{"compound": "trigonal BaTiTeO6", "space_group": "P-31c, no. 163", "method": "r²SCAN", "shear modulus [GPa]": 41.3, "elastic modulus [GPa]": 108, "Poisson ratio": 0.31, "mass per unit volume [g/cc]": 4.98, "K [GPa]": 89.5, "Ranganathan–Ostoja-Starzewski anisotropy index": 1.4}
{"compound": "trigonal LaMgZn2Ge2", "space_group": "P-3m1, no. 164", "method": "r²SCAN", "shear modulus [GPa]": 28.8, "elastic modulus [GPa]": 76.4, "Poisson ratio": 0.33, "mass per unit volume [g/cc]": 6.12, "K [GPa]": 73.2, "Ranganathan–Ostoja-Starzewski anisotropy index": 3.1}
{"compound": "CaAs2P", "space_group": "P-1", "method": "r²SCAN", "shear modulus [GPa]": 27, "elastic modulus [GPa]": 68}
{"compound": "Bi2ZrO6", "space_group": "P312", "method": "r²SCAN", "shear modulus [GPa]": 55, "elastic modulus [GPa]": 146}
{"compound": "CaY12Co6", "space_group": "Im-3", "method": "r²SCAN", "shear modulus [GPa]": 20.8, "elastic modulus [GPa]": 53.4, "Poisson ratio": 0.28, "mass per unit volume [g/cc]": 4.96, "K [GPa]": 40.6, "Ranganathan–Ostoja-Starzewski anisotropy index": 0.01}
{"compound": "tetragonal ZrRuIn5", "space_group": "P4/mmm, no. 123", "method": "r²SCAN", "shear modulus [GPa]": 41.9, "elastic modulus [GPa]": 110, "Poisson ratio": 0.31, "mass per unit volume [g/cc]": 8.41, "K [GPa]": 96.4, "Ranganathan–Ostoja-Starzewski anisotropy index": 0.15}
{"compound": "tetragonal MgGaRhO4", "space_group": "P4_122, no. 91", "method": "r²SCAN", "shear modulus [GPa]": 83.3, "elastic modulus [GPa]": 219, "Poisson ratio": 0.32, "mass per unit volume [g/cc]": 5.92, "K [GPa]": 201, "Ranganathan–Ostoja-Starzewski anisotropy index": 0.02}
{"compound": "cubic BaPdAs", "space_group": "P2_13, no. 198", "method": "r2SCAN+rVV10", "shear modulus [GPa]": 20.2, "elastic modulus [GPa]": 55.3, "Poisson ratio": 0.36, "mass per unit volume [g/cc]": 6.88, "K [GPa]": 68.2, "Ranganathan–Ostoja-Starzewski anisotropy index": 1.1}
{"compound": "orthorhombic Nd3Ag4Sn4", "space_group": "Immm, no. 71", "method": "r²SCAN", "shear modulus [GPa]": 43.0, "elastic modulus [GPa]": 109, "Poisson ratio": 0.27, "mass per unit volume [g/cc]": 8.31, "K [GPa]": 77.5, "Ranganathan–Ostoja-Starzewski anisotropy index": 0.18}
{"compound": "RbGdO2", "space_group": "R-3m", "method": "r²SCAN", "shear modulus [GPa]": 47.8, "elastic modulus [GPa]": 120, "Poisson ratio": 0.26, "mass per unit volume [g/cc]": 6.44, "K [GPa]": 82.3, "Ranganathan–Ostoja-Starzewski anisotropy index": 0.74}
{"compound": "NaNb2O4", "space_group": "Pbcm", "method": "r²SCAN", "shear modulus [GPa]": 49, "elastic modulus [GPa]": 127}
{"compound": "tetragonal Li3UN3", "space_group": "I4mm, no. 107", "method": "r²SCAN", "shear modulus [GPa]": 52, "elastic modulus [GPa]": 128}